First-principles data

Within SevenNet-0 (machine-learned potential), orthorhombic InGaAsSb in #17 is found to have a cell volume of 238.6 Å³ and a number of atoms in the cell of 8.